substitutional In at the SiO$_2$/Si(110) interface, Si site, abrupt interface model, 0.8×10¹⁴ per cm²; r²SCAN (remark: includes band bending; an idealized interface; this method failed its lab check); dopant-induced potential step at the SiO$_2$/Si interface (positive when SiO$_2$ bands rise relative to Si): 0.08 eV